formula, symmetry, functional, remark, result
V3Ni13Cu2, "Cmmm, orthorhombic", r2SCAN meta-GGA, the magnetic order is undecided, total magnetic moment 1.73 μB per formula unit
(NO)(B2F7), "P21, monoclinic", r2SCAN+rVV10, -, magnetic moment 0.00 μB/formula unit
Ac2C2Te, "C2/m, monoclinic", r2SCAN meta-GGA, -, total magnetic moment 0.00 μB per formula unit
BaFe2Ga5, Immm, GGA-PBEsol, another spin order may be lower, magnetic moment 2.04 μB per formula unit